Computed values

| Crystal | Symmetry | Method | Result |
|---|---|---|---|
| hexagonal Ni$_{3}$Zn$_{4}$ | #176 | r2SCAN | bare plasma frequency ω$_{pl}$ 4.94 eV; √⟨v_F²⟩ 4.82 ×10⁵ m/s; ρλ 10.1 ×10⁻¹⁶ Ω m²; minimum plasma energy ħω_p 4.49 eV; largest principal plasma frequency 5.74 eV; ρλ along the most favorable axis 8.04 ×10⁻¹⁶ Ω m² |
| orthorhombic BaRh$_{2}$B$_{2}$ | #70 | r2SCAN | bare plasma frequency ω$_{pl}$ 2.41 eV; √⟨v_F²⟩ 3.88 ×10⁵ m/s; ρλ 34.3 ×10⁻¹⁶ Ω m²; minimum plasma energy ħω_p 2.19 eV; largest principal plasma frequency 2.68 eV; ρλ along the most favorable axis 29.4 ×10⁻¹⁶ Ω m² |
| tetragonal ScMgRh$_{4}$Al$_{2}$ | #123 | r2SCAN | bare plasma frequency ω$_{pl}$ 4.29 eV; √⟨v_F²⟩ 6.89 ×10⁵ m/s; ρλ 19.9 ×10⁻¹⁶ Ω m²; minimum plasma energy ħω_p 4.19 eV; largest principal plasma frequency 4.50 eV; ρλ along the most favorable axis 18.4 ×10⁻¹⁶ Ω m² |
| tetragonal YPd$_{8}$ | #139 | r2SCAN | bare plasma frequency ω$_{pl}$ 4.68 eV; √⟨v_F²⟩ 3.46 ×10⁵ m/s; ρλ 10.1 ×10⁻¹⁶ Ω m²; minimum plasma energy ħω_p 4.59 eV; largest principal plasma frequency 4.85 eV; ρλ along the most favorable axis 8.99 ×10⁻¹⁶ Ω m² |
| tetragonal Ca$_{2}$NiCoN$_{2}$ | #136 | r2SCAN | bare plasma frequency ω$_{pl}$ 2.73 eV; √⟨v_F²⟩ 4.25 ×10⁵ m/s; ρλ 28.3 ×10⁻¹⁶ Ω m²; minimum plasma energy ħω_p 0.60 eV; largest principal plasma frequency 3.31 eV; ρλ along the most favorable axis 19.2 ×10⁻¹⁶ Ω m² |
| tetragonal V$_{3}$MnRu$_{2}$ | #123 | r2SCAN | bare plasma frequency ω$_{pl}$ 4.91 eV; √⟨v_F²⟩ 3.79 ×10⁵ m/s; ρλ 8.37 ×10⁻¹⁶ Ω m²; minimum plasma energy ħω_p 4.10 eV; largest principal plasma frequency 5.27 eV; ρλ along the most favorable axis 7.21 ×10⁻¹⁶ Ω m² |
| tetragonal EuPd$_{2}$As$_{2}$ | #139 | r2SCAN | bare plasma frequency ω$_{pl}$ 3.87 eV; √⟨v_F²⟩ 4.83 ×10⁵ m/s; ρλ 16.4 ×10⁻¹⁶ Ω m²; minimum plasma energy ħω_p 3.61 eV; largest principal plasma frequency 4.34 eV; ρλ along the most favorable axis 13.4 ×10⁻¹⁶ Ω m² |
| full-Heusler Ni$_{2}$TiSn | - | r2SCAN | bare plasma frequency ω$_{pl}$ 3.76 eV; √⟨v_F²⟩ 3.64 ×10⁵ m/s; ρλ 12.9 ×10⁻¹⁶ Ω m² |
| orthorhombic Mn$_{3}$FeGe$_{2}$ | #72 | r2SCAN | bare plasma frequency ω$_{pl}$ 2.82 eV; √⟨v_F²⟩ 2.48 ×10⁵ m/s; ρλ 17.3 ×10⁻¹⁶ Ω m²; minimum plasma energy ħω_p 1.22 eV; largest principal plasma frequency 3.39 eV; ρλ along the most favorable axis 12.7 ×10⁻¹⁶ Ω m² |
| Y2Mg3Au9 | C222 | r2SCAN | bare plasma frequency ω$_{pl}$ 4.44 eV; √⟨v_F²⟩ 6.18 ×10⁵ m/s; ρλ 17.3 ×10⁻¹⁶ Ω m²; minimum plasma energy ħω_p 4.20 eV; largest principal plasma frequency 4.69 eV; ρλ along the most favorable axis 15.9 ×10⁻¹⁶ Ω m² |
| tetragonal Zr$_{5}$Zn$_{4}$Si$_{4}$ | #87 | r2SCAN | bare plasma frequency ω$_{pl}$ 2.70 eV; √⟨v_F²⟩ 3.79 ×10⁵ m/s; ρλ 27.4 ×10⁻¹⁶ Ω m²; minimum plasma energy ħω_p 2.52 eV; largest principal plasma frequency 3.03 eV; ρλ along the most favorable axis 22.0 ×10⁻¹⁶ Ω m² |
| tetragonal WPt$_{2}$Au | #123 | r2SCAN | bare plasma frequency ω$_{pl}$ 6.00 eV; √⟨v_F²⟩ 6.76 ×10⁵ m/s; ρλ 10.3 ×10⁻¹⁶ Ω m²; minimum plasma energy ħω_p 5.55 eV; largest principal plasma frequency 6.22 eV; ρλ along the most favorable axis 9.54 ×10⁻¹⁶ Ω m² |
| monoclinic Y$_{5}$Ni$_{2}$ | #15 | r2SCAN | bare plasma frequency ω$_{pl}$ 1.79 eV; √⟨v_F²⟩ 1.70 ×10⁵ m/s; ρλ 27.5 ×10⁻¹⁶ Ω m²; minimum plasma energy ħω_p 1.72 eV; largest principal plasma frequency 1.90 eV; ρλ along the most favorable axis 24.8 ×10⁻¹⁶ Ω m² |
| cubic TiW$_{3}$N$_{4}$ | #221 | r2SCAN | bare plasma frequency ω$_{pl}$ 8.57 eV; √⟨v_F²⟩ 6.87 ×10⁵ m/s; ρλ 4.92 ×10⁻¹⁶ Ω m² |
| cubic CeCr$_{2}$Al$_{20}$ | #227 | r2SCAN | bare plasma frequency ω$_{pl}$ 2.70 eV; √⟨v_F²⟩ 3.11 ×10⁵ m/s; ρλ 23.4 ×10⁻¹⁶ Ω m²; degree of spin polarization of the current -12 % |
| cubic RhAg$_{7}$ | #225 | r2SCAN | bare plasma frequency ω$_{pl}$ 5.21 eV; √⟨v_F²⟩ 6.75 ×10⁵ m/s; ρλ 12.9 ×10⁻¹⁶ Ω m² |